formula & space group & case & method & result \\
\hline
tetragonal Zr$_2$Mn$_5$AlB$_2$ & P4/mbm, no. 127 & - & DFT (r2SCAN) & theoretical energy gap 0.00 eV \\
Ba3Pd6In5 & Immm & - & DFT (r2SCAN) & intensity reflection coefficient at 450 nm 50 %; intensity reflection coefficient at 550 nm 52 %; intensity reflection coefficient at 633 nm 55 %; intensity reflection coefficient at 650 nm 57 % \\
monoclinic FrRbSnO$_3$ & C2/c, no. 15 & - & DFT (r2SCAN) & electron effective mass m* 0.37 m_0 \\
ReSbO6 & R-3 & - & DFT (r2SCAN) & magnetic moment 0.00 Bohr magnetons per atom \\
antiperovskite SrPt$_3$P (201) & - & outermost layer P, subsurface Pt & DFT (r2SCAN) & surface energy per unit area 0.88 J m-2 \\
orthorhombic SrNi$_2$Fe(PO$_4$)$_3$ (110) & Imma, no. 74 & outermost layer half a layer of Fe, subsurface O & r2SCAN+U & vertical relaxation of surface iron (negative towards the centre of the slab) -0.48 Å \\
orthorhombic C$_{13}$H$_{11}$ClCuN$_3$ & Cmc2$_1$, no. 36 & F replacing Cl, chemical potentials set by the host's decomposition products & r2SCAN+rVV10 with HSE06 band edges & defect formation energy at the valence band maximum (q = 0) 0.41 eV \\
rhombohedral FeCo$_3$Ge (01$\bar{1}$5) & R3m, no. 160 & - & DFT (r2SCAN) & surface energy per unit area 1.90 J m-2 \\